DFT results

| Formula | Symmetry | Theory | Remark | Result |
|---|---|---|---|---|
| CuAu2GeSe4 | I-4 | DFT-r2SCAN | - | formation energy relative to the convex hull 103 meV per atom; energy of cohesion 3.22 eV per atom; N(E_F) 0.62 per eV per atom; unenhanced Sommerfeld coefficient γ 11.76 mJ/(mol K²); ρ 7.42 g/cc; formation enthalpy with spin-orbit coupling -0.120 eV per atom |
| (SiO2)0.92(CaO)0.08 glass | - | r2SCAN+rVV10 | a learned potential made the glass | vibrational entropy S_vib at room temperature 1.74 k_B per atom; zero-point energy per atom 102 meV per atom |
| MgV4O10 | P-1 | r2SCAN+U, quasi-harmonic to first order, at constant pressure, with the electrons' part, if any | - | r2SCAN+U isobaric heat capacity at room temperature 270 J/(mol K) |
| MoFe3Ir12 intermetallic | P4/mmm | DFT-r2SCAN | - | formation energy relative to the convex hull 15 meV per atom; energy of cohesion 6.73 eV per atom; N(E_F) 0.78 per eV per atom; unenhanced Sommerfeld coefficient γ 29.4 mJ/(mol K²); ρ 19.09 g/cc; formation enthalpy with spin-orbit coupling -0.163 eV per atom |